Calculations on Cu2ZnSnTeSe3 (P1, #1) with r2SCAN+rVV10 yield a cell volume V (Z = 1) of 192.5 Å³. Calculations on Nb2V2C3 (C2/m) with r2SCAN yield a cell volume V of 159.7 Å³ and a number of atoms in the cell of 14. With LDA, we obtain for HfCuGa (P-6m2) a cell volume V (6 atoms) of 91.87 Å³. Calculations on In2TeS (Pmn21, #31) with PBEsol yield a cell volume V of 216.7 Å³, a number of formula units Z of 2 and a volume per atom of 27.09 Å³. With PBE, we obtain for wurtzite CuCl (P63mc) a cell volume V of 79.48 Å³, a number of atoms in the cell of 4 and a volume per atom of 19.87 Å³. Calculations on Sc2RuNi (Fm-3m) with PBEsol yield a cell volume V (Z = 4) of 248.3 Å³ and a volume per atom of 15.52 Å³. With r2SCAN, we obtain for PtGaSn (F-43m) a cell volume V (12 atoms) of 239.9 Å³ and a volume per atom of 19.99 Å³. With PBEsol, we obtain for ordered Sc0.875Al0.125N (I4/mmm, #139) a cell volume V (32 atoms) of 347.2 Å³. Calculations on Cd2Hg3Zn3Te8 (P3m1, #156) with PBEsol yield a cell volume V of 510.5 Å³ and a number of formula units Z of 1. Calculations on LiSn2As2 (R-3m, #166) with HSE06+D3 yield a cell volume V (hexagonal axes) of 326.2 Å³ and a number of formula units Z of 3. With PBEsol, we obtain for TiAg (I41/amd, #141) a cell volume V (8 atoms) of 132.7 Å³ and a volume per atom of 16.59 Å³. Calculations on LaTiTaO6 (P212121, #19) with r2SCAN yield a cell volume V (Z = 4) of 454.0 Å³ and a volume per atom of 12.61 Å³. With PBEsol, we obtain for K2N3Br (P4/mbm, #127) a cell volume V of 252.3 Å³ and a number of atoms in the cell of 12. Calculations on HfZrTiN3 (P-6m2, #187) with PET-MAD-S 1.6 (machine-learned potential) yield a cell volume V (12 atoms) of 132.3 Å³ and a volume per atom of 11.03 Å³. Calculations on NbIn32Sn16Te15 (P2, #3) with r2SCAN+rVV10 yield a cell volume V (Z = 1) of 2237 Å³. With r2SCAN, we obtain for Ba2UAs3 (C2/m, #12) a cell volume V of 771.1 Å³ and a number of atoms in the cell of 24. With MS1, we obtain for CsGaSbH (P3m1, #156) a cell volume V (4 atoms) of 117.0 Å³. Calculations on Ga2Al2Te3S3 (Cm) with MACE-MPA-0+D3(BJ) (machine-learned potential) yield a cell volume V of 479.1 Å³, a number of formula units Z of 2 and a volume per atom of 23.95 Å³. Calculations on Zr3N4 (I-43d, #220) with PBEsol yield a cell volume V (28 atoms) of 432.4 Å³. With r2SCAN, we obtain for Be6Hg2Mg3ZnTe12 (Cm, #8) a cell volume V of 1335 Å³, a number of atoms in the cell of 48 and a volume per atom of 27.82 Å³. Calculations on Fe3Co3Pd2 (Fmmm, #69) with r2SCAN (remark: doubtful: it relaxed to a cell whose proportions differ from the given one's by over 8%) yield a cell volume V (Z = 4) of 401.6 Å³. Calculations on HgZnSSe (Cm, #8) with r2SCAN yield a cell volume V of 388.1 Å³ and a number of formula units Z of 4. Calculations on C18H14O2S2 (P-1, #2) with r2SCAN+D3(BJ) yield a cell volume V of 367.1 Å³ and a number of formula units Z of 1. With r2SCAN, we obtain for CsScTe2 (P63/mmc) a cell volume V (8 atoms) of 290.4 Å³. Calculations on Ca2BiBr (R-3m, #166) with HSE06 yield a cell volume V (hexagonal axes, 12 atoms) of 401.4 Å³ and a volume per atom of 33.45 Å³. Calculations on K3SiF7 (P4/mbm, #127) with r2SCAN+rVV10 yield a cell volume V (Z = 2) of 312.4 Å³ and a volume per atom of 14.20 Å³. Calculations on GeBiSb3Se7 (P3m1, #156) with LDA yield a cell volume V (Z = 1) of 298.4 Å³. With PBE, we obtain for ZrNb3B8 (P6/mmm, #191) a cell volume V of 114.1 Å³, a number of atoms in the cell of 12 and a volume per atom of 9.506 Å³. Calculations on HfMoSi (Pnma, #62) with PBEsol yield a cell volume V of 194.1 Å³ and a number of atoms in the cell of 12. Calculations on CsSr2I5 (I4/mcm, #140) with HSE06 yield a cell volume V of 1414 Å³ and a number of atoms in the cell of 32. Calculations on La2Mg4PtAu (Amm2, #38) with r2SCAN yield a cell volume V of 385.4 Å³ and a number of atoms in the cell of 16. With r2SCAN+D3(BJ), we obtain for IrPtAl2 (Cmme) a cell volume V (16 atoms) of 224.5 Å³.